First-principles data

Q: What does DFT (LDA) give for YSbV2O8 (P2) (remark: doubtful)?
A: The harmonic average of the effective mass of holes over crystal directions is 1.187 m_0.

Q: What does DFT-PBEsol give for monoclinic Mg₂BeTe₃ (Cc)?
A: The harmonic average of the effective mass of holes over crystal directions is 0.412 m_0, the Hill shear modulus is 17.15 GPa, the Young's modulus (Voigt–Reuss–Hill average) is 45.37 GPa, the ν (Hill average) is 0.323 and the polycrystalline longitudinal sound velocity is 3.956 km/s.

Task: estimate the DFT (LDA) result for rhombohedral CH₆BF₄N₃ (R3m) (at a pressure of 6 GPa).
Answer: harmonic average of the effective mass of holes over crystal directions 2.569 m_0

Q: What does DFT (r2SCAN) give for tetragonal KGaSiS₄ (I4̄)?
A: The harmonic average of the effective mass of holes over crystal directions is 1.754 m_0, the Hill shear modulus is 16.34 GPa, the Young's modulus (Voigt–Reuss–Hill average) is 41.16 GPa, the single-crystal elastic constant C11 is 60.35 GPa and the single-crystal elastic constant C12 is 17.27 GPa.